First-principles data

Ir₄Ge₃Si in No. 6 was studied in r²SCAN, where its distance to the convex hull equals 29 meV per atom, its energy of cohesion equals 6.03 eV/atom, its density of states at the Fermi level equals 0.53 per eV per atom, its band-structure Sommerfeld coefficient γ_band equals 9.92 mJ/(mol K²), its density equals 13.79 g/cc and its energy of formation including the spin-orbit interaction equals -0.402 eV/atom. Within r²SCAN, SnZrTe in No. 129 is found to have a constant-volume heat capacity (Cv, 50 K) of 27.3 J/(mol K), a constant-volume heat capacity (Cv, 100 K) of 54.9 J/(mol K), a constant-volume heat capacity (Cv, 200 K) of 69.0 J/(mol K), a constant-volume heat capacity (Cv, 298 K) of 72.0 J/(mol K), a constant-volume heat capacity (Cv, 600 K) of 74.1 J/(mol K) and a constant-volume heat capacity (Cv, 1000 K) of 74.7 J/(mol K). Within r²SCAN, rhombohedral LaOF in R-3m is found to have a constant-volume heat capacity (Cv, 50 K) of 11.1 J/(mol K), a constant-volume heat capacity (Cv, 100 K) of 32.4 J/(mol K), a constant-volume heat capacity (Cv, 200 K) of 56.4 J/(mol K), a constant-volume heat capacity (Cv, 298 K) of 65.1 J/(mol K), a constant-volume heat capacity (Cv, 600 K) of 72.0 J/(mol K) and a constant-volume heat capacity (Cv, 1000 K) of 73.8 J/(mol K). Be₂TeSe in No. 122 was studied in r²SCAN, harmonic, where its ratio of upper to lower edge energy of the lowest-energy phonon gap with the r2SCAN meta-GGA (taken as 1 if gapless) equals 2.13, its zero-point energy (r2SCAN) equals 55.7 meV per atom and its DFT (r2SCAN) vibrational entropy at T = 298 K equals 95.6 J/(mol K). TiSCl in C2/m was studied in PBEsol+DMFT, where its electronic specific heat coefficient equals 9.306 mJ/(mol K²). La3Cu2Al7 in R-3m was studied in r²SCAN, where its distance to the convex hull equals 0.0 meV per atom, its energy of cohesion equals 4.24 eV/atom, its density of states at the Fermi level equals 0.45 per eV per atom, its band-structure Sommerfeld coefficient γ_band equals 12.8 mJ/(mol K²) and its density equals 5.07 g/cc. Cu₁₃P₂ in No. 2 was studied in r²SCAN, where its distance to the convex hull equals 66 meV per atom, its energy of cohesion equals 3.81 eV/atom, its density of states at the Fermi level equals 0.23 per eV per atom, its band-structure Sommerfeld coefficient γ_band equals 8.0 mJ/(mol K²) and its density equals 8.25 g/cc. Within r²SCAN+rVV10, Pu₂Br₄F in No. 166 is found to have a distance to the convex hull of 25 meV per atom, an energy of cohesion of 4.36 eV/atom, a density of states at the Fermi level of 1.32 per eV per atom, a band-structure Sommerfeld coefficient γ_band of 21.84 mJ/(mol K²), a density of 6.97 g/cc and an energy of formation including the spin-orbit interaction of -2.254 eV/atom. Rh₅MgSc₂B₂ in No. 127 was studied in r²SCAN, where its distance to the convex hull equals 0.0 meV per atom, its energy of cohesion equals 5.81 eV/atom, its density of states at the Fermi level equals 0.39 per eV per atom, its band-structure Sommerfeld coefficient γ_band equals 9.3 mJ/(mol K²) and its density equals 8.06 g/cc. Within r²SCAN, ZnPt₉V₂ in No. 123 is found to have a distance to the convex hull of 0.0 meV per atom, an energy of cohesion of 5.67 eV/atom, a density of states at the Fermi level of 0.71 per eV per atom, a band-structure Sommerfeld coefficient γ_band of 20.0 mJ/(mol K²), a density of 18.05 g/cc and an energy of formation including the spin-orbit interaction of -0.489 eV/atom. Within r²SCAN, La3Zn2In2 in C2/m is found to have a distance to the convex hull of 61 meV per atom, an energy of cohesion of 3.28 eV/atom, a density of states at the Fermi level of 0.87 per eV per atom, a band-structure Sommerfeld coefficient γ_band of 14.35 mJ/(mol K²) and a density of 6.47 g/cc. PtCo₃N in No. 221 was studied in PBEsol+DMFT, where its electronic specific heat coefficient equals 93.70 mJ/(mol K²).